NiPdGaF6 (C2/c), at 600 K | r2SCAN+U | lattice thermal conductivity (k_L): 1.7 W/m-K | k_L (no isotope scattering): 1.7 W/m-K | κ_L at 100 nm grain size: 1.5 W/m-K | thermal diffusivity of the lattice: 0.56 mm²/s | isochoric heat capacity Cv: 2.97 MJ/(m³ K) | heat-capacity-weighted mean anharmonic linewidth relative to frequency (%): 5.7
chalcopyrite copper aluminum disulfide (I-42d, #122), at 300 K | DFT (r2SCAN) | lattice thermal conductivity (k_L): 7.0 W/m-K | k_L (no isotope scattering): 7.0 W/m-K | κ_L at 100 nm grain size: 2.5 W/m-K | thermal diffusivity of the lattice: 3.6 mm²/s | isochoric heat capacity Cv: 1.95 MJ/(m³ K) | heat-capacity-weighted mean anharmonic linewidth relative to frequency (%): 2.4
InCu2BS4 (I-4, #82), at 600 K | DFT (r2SCAN) | lattice thermal conductivity (k_L): 2.0 W/m-K | k_L (no isotope scattering): 2.0 W/m-K | κ_L at 100 nm grain size: 1.5 W/m-K | thermal diffusivity of the lattice: 0.89 mm²/s | isochoric heat capacity Cv: 2.27 MJ/(m³ K) | heat-capacity-weighted mean anharmonic linewidth relative to frequency (%): 7.9
Sr5Bi2O2 (strontium bismuth oxide) (P4/mmm, #123), at 300 K | r2SCAN+rVV10 | κ_lat (a axis): 2.6 W/m-K | phonon thermal conductivity along b: 2.6 W/m-K | c-axis phonon thermal conductivity k_ph: 2.2 W/m-K
scheelite europium orthovanadate, at 600 K | DFT (r2SCAN) | κ_lat (a axis): 3.5 W/m-K | phonon thermal conductivity along b: 3.5 W/m-K | c-axis phonon thermal conductivity k_ph: 2.9 W/m-K
Ni3C (nickel carbide) (R-3c, #167), at 600 K | DFT (r2SCAN) (remark: metallic, and in good metals electrons carry most of the heat; by r2SCAN, their part is 26 W/(m K) at 300 K; the lattice part leaves out scattering by electrons, so may be too high) | κ_lat (a axis): 3.0 W/m-K | phonon thermal conductivity along b: 3.0 W/m-K | c-axis phonon thermal conductivity k_ph: 3.6 W/m-K
MgNiTi2O6 (magnesium nickel titanium oxide) (R3, #146), at 300 K | r2SCAN+U | lattice thermal conductivity (k_L): 11 W/m-K | k_L (no isotope scattering): 11 W/m-K | κ_L at 100 nm grain size: 6.3 W/m-K | thermal diffusivity of the lattice: 3.6 mm²/s | isochoric heat capacity Cv: 3.01 MJ/(m³ K) | heat-capacity-weighted mean anharmonic linewidth relative to frequency (%): 1.9
TiOBr (titanium oxybromide) (Pmmn, #59), at 300 K | r2SCAN+U+rVV10 | lattice thermal conductivity (k_L): 9.4 W/m-K | k_L (no isotope scattering): 9.6 W/m-K | κ_L at 100 nm grain size: 6.6 W/m-K | thermal diffusivity of the lattice: 5.0 mm²/s | isochoric heat capacity Cv: 1.87 MJ/(m³ K) | heat-capacity-weighted mean anharmonic linewidth relative to frequency (%): 1.8
PtCrSnO6 (platinum chromium tin oxide) (P42nm, #102), at 300 K | DFT (r2SCAN) | κ_lat (a axis): 23 W/m-K | phonon thermal conductivity along b: 23 W/m-K | c-axis phonon thermal conductivity k_ph: 25 W/m-K
Sm(SeO3)Cl (Pnma), at 300 K | DFT (r2SCAN) | κ_lat (a axis): 0.89 W/m-K | phonon thermal conductivity along b: 2.6 W/m-K | c-axis phonon thermal conductivity k_ph: 1.5 W/m-K
CuSeO4·H2O (P-1, #2), at 300 K | DFT (r2SCAN) | lattice thermal conductivity (k_L): 2.9 W/m-K | k_L (no isotope scattering): 2.9 W/m-K | κ_L at 100 nm grain size: 2.4 W/m-K | thermal diffusivity of the lattice: 1.2 mm²/s | isochoric heat capacity Cv: 2.43 MJ/(m³ K)
GaO (Imm2), at 600 K | DFT (r2SCAN) | lattice thermal conductivity (k_L): 14 W/m-K | k_L (no isotope scattering): 14 W/m-K | κ_L at 100 nm grain size: 9.4 W/m-K | thermal diffusivity of the lattice: 5.6 mm²/s | isochoric heat capacity Cv: 2.52 MJ/(m³ K) | heat-capacity-weighted mean anharmonic linewidth relative to frequency (%): 1.8
Sr2(CN2)Cl2 (C2/m), at 600 K | DFT (r2SCAN) | lattice thermal conductivity (k_L): 2.0 W/m-K | isochoric heat capacity Cv: 1.77 MJ/(m³ K) | heat-capacity-weighted mean anharmonic linewidth relative to frequency (%): 5.6
Sc2InIrO8 (Cmmm), at 600 K | DFT (r2SCAN) | lattice thermal conductivity (k_L): 4.8 W/m-K | k_L (no isotope scattering): 4.8 W/m-K | κ_L at 100 nm grain size: 3.6 W/m-K | thermal diffusivity of the lattice: 1.5 mm²/s | isochoric heat capacity Cv: 3.19 MJ/(m³ K) | heat-capacity-weighted mean anharmonic linewidth relative to frequency (%): 4.7
Ca3Sr3As4P2 (P-62m, #189), at 300 K | r2SCAN+rVV10 | lattice thermal conductivity (k_L): 3.5 W/m-K | k_L (no isotope scattering): 3.5 W/m-K | κ_L at 100 nm grain size: 2.2 W/m-K | thermal diffusivity of the lattice: 2.4 mm²/s | isochoric heat capacity Cv: 1.43 MJ/(m³ K) | heat-capacity-weighted mean anharmonic linewidth relative to frequency (%): 1.8
HgSrGeSe4 (Ama2, #40), at 300 K | r2SCAN+rVV10 | κ_lat (a axis): 0.51 W/m-K | phonon thermal conductivity along b: 0.52 W/m-K | c-axis phonon thermal conductivity k_ph: 0.62 W/m-K
Cu2MgSnTe4 (copper magnesium tin telluride) (P-42m, #111), at 300 K | r2SCAN+rVV10 (remark: metallic, and in good metals electrons carry most of the heat; the lattice part leaves out scattering by electrons, so may be too high) | κ_lat (a axis): 7.5 W/m-K | phonon thermal conductivity along b: 7.5 W/m-K | c-axis phonon thermal conductivity k_ph: 6.0 W/m-K
MgCrF6 (magnesium chromium fluoride) (R-3, #148), at 600 K | r2SCAN+U | lattice thermal conductivity (k_L): 3.3 W/m-K | k_L (no isotope scattering): 3.3 W/m-K | κ_L at 100 nm grain size: 3.0 W/m-K | thermal diffusivity of the lattice: 1.0 mm²/s | isochoric heat capacity Cv: 3.25 MJ/(m³ K) | heat-capacity-weighted mean anharmonic linewidth relative to frequency (%): 6.1
RbAgO (rubidium silver oxide) (I4/mmm, #139), at 300 K | DFT (r2SCAN) | lattice thermal conductivity (k_L): 1.9 W/m-K | k_L (no isotope scattering): 1.9 W/m-K | κ_L at 100 nm grain size: 1.5 W/m-K | thermal diffusivity of the lattice: 1.3 mm²/s | isochoric heat capacity Cv: 1.54 MJ/(m³ K) | heat-capacity-weighted mean anharmonic linewidth relative to frequency (%): 2.8
Ga2SeS2 (Imm2, #44), at 300 K | DFT (r2SCAN) | lattice thermal conductivity (k_L): 11 W/m-K | k_L (no isotope scattering): 11 W/m-K | κ_L at 100 nm grain size: 6.3 W/m-K | thermal diffusivity of the lattice: 6.5 mm²/s | isochoric heat capacity Cv: 1.64 MJ/(m³ K) | heat-capacity-weighted mean anharmonic linewidth relative to frequency (%): 0.92
Mg2CdO3 (magnesium cadmium oxide) (P-3m1, #164), at 300 K | DFT (r2SCAN) | κ_lat (a axis): 12 W/m-K | phonon thermal conductivity along b: 12 W/m-K | c-axis phonon thermal conductivity k_ph: 7.9 W/m-K
FeBa2O3F (P4/nmm, #129), at 600 K | r2SCAN+U | lattice thermal conductivity (k_L): 2.1 W/m-K | k_L (no isotope scattering): 2.1 W/m-K | κ_L at 100 nm grain size: 1.8 W/m-K | thermal diffusivity of the lattice: 0.86 mm²/s | isochoric heat capacity Cv: 2.51 MJ/(m³ K) | heat-capacity-weighted mean anharmonic linewidth relative to frequency (%): 7.9
VNaRb2OF5 (I4mm, #107), at 300 K | r2SCAN+U | lattice thermal conductivity (k_L): 1.9 W/m-K | k_L (no isotope scattering): 2.0 W/m-K | κ_L at 100 nm grain size: 1.5 W/m-K | thermal diffusivity of the lattice: 0.81 mm²/s | isochoric heat capacity Cv: 2.40 MJ/(m³ K) | heat-capacity-weighted mean anharmonic linewidth relative to frequency (%): 4.5
RbNdP4O12 (C2/c), at 600 K | DFT (r2SCAN) | lattice thermal conductivity (k_L): 0.92 W/m-K | k_L (no isotope scattering): 0.92 W/m-K | κ_L at 100 nm grain size: 0.89 W/m-K | thermal diffusivity of the lattice: 0.37 mm²/s | isochoric heat capacity Cv: 2.52 MJ/(m³ K) | heat-capacity-weighted mean anharmonic linewidth relative to frequency (%): 6.7
LaAlO3 (LAO) (Imma, #74), at 600 K | DFT (r2SCAN) | lattice thermal conductivity (k_L): 5.6 W/m-K | k_L (no isotope scattering): 5.6 W/m-K | κ_L at 100 nm grain size: 5.2 W/m-K | thermal diffusivity of the lattice: 1.6 mm²/s | isochoric heat capacity Cv: 3.50 MJ/(m³ K) | heat-capacity-weighted mean anharmonic linewidth relative to frequency (%): 4.8
Zn2GaCr3Te8 (R-3m), at 600 K | r2SCAN+rVV10 | lattice thermal conductivity (k_L): 2.6 W/m-K | k_L (no isotope scattering): 2.6 W/m-K | κ_L at 100 nm grain size: 1.5 W/m-K | thermal diffusivity of the lattice: 1.7 mm²/s | isochoric heat capacity Cv: 1.55 MJ/(m³ K) | heat-capacity-weighted mean anharmonic linewidth relative to frequency (%): 2.9
ZnScRhO4 (zinc scandium rhodium oxide) (Imma, #74), at 300 K | DFT (r2SCAN) | κ_lat (a axis): 27 W/m-K | phonon thermal conductivity along b: 25 W/m-K | c-axis phonon thermal conductivity k_ph: 21 W/m-K
Fe2GeO4 (iron orthogermanate) (I41/a, #88), at 600 K | r2SCAN+U | lattice thermal conductivity (k_L): 6.6 W/m-K | k_L (no isotope scattering): 6.6 W/m-K | κ_L at 100 nm grain size: 5.1 W/m-K | thermal diffusivity of the lattice: 1.8 mm²/s | isochoric heat capacity Cv: 3.59 MJ/(m³ K) | heat-capacity-weighted mean anharmonic linewidth relative to frequency (%): 3.9
ScInTe3 (scandium indium telluride) (Cmc21, #36), at 600 K | r2SCAN+rVV10 | lattice thermal conductivity (k_L): 1.2 W/m-K | k_L (no isotope scattering): 1.2 W/m-K | κ_L at 100 nm grain size: 0.89 W/m-K | thermal diffusivity of the lattice: 0.97 mm²/s | isochoric heat capacity Cv: 1.24 MJ/(m³ K) | heat-capacity-weighted mean anharmonic linewidth relative to frequency (%): 4.1
MgCaBaSbP (Cmc21, #36), at 600 K | r2SCAN+rVV10 | lattice thermal conductivity (k_L): 1.4 W/m-K | k_L (no isotope scattering): 1.4 W/m-K | κ_L at 100 nm grain size: 1.1 W/m-K | thermal diffusivity of the lattice: 1.0 mm²/s | isochoric heat capacity Cv: 1.36 MJ/(m³ K) | heat-capacity-weighted mean anharmonic linewidth relative to frequency (%): 3.1
CsCrCl3 (cesium chromium trichloride) (C2/c, #15), at 300 K | r2SCAN+U+rVV10 | lattice thermal conductivity (k_L): 0.80 W/m-K | k_L (no isotope scattering): 0.81 W/m-K | κ_L at 100 nm grain size: 0.71 W/m-K | thermal diffusivity of the lattice: 0.56 mm²/s | isochoric heat capacity Cv: 1.44 MJ/(m³ K) | heat-capacity-weighted mean anharmonic linewidth relative to frequency (%): 5.8
CrPrTeO6 (P-31c, #163), at 300 K | r2SCAN+U | lattice thermal conductivity (k_L): 7.7 W/m-K | k_L (no isotope scattering): 7.8 W/m-K | κ_L at 100 nm grain size: 5.6 W/m-K | thermal diffusivity of the lattice: 3.3 mm²/s | isochoric heat capacity Cv: 2.31 MJ/(m³ K) | heat-capacity-weighted mean anharmonic linewidth relative to frequency (%): 0.98